Calculated properties

At the HSE level, CH6BeCl3P (Pc) shows a computed minimum direct band gap of 6.78 eV and a bandgap calculated with spin–orbit coupling (SOC) of 6.71 eV.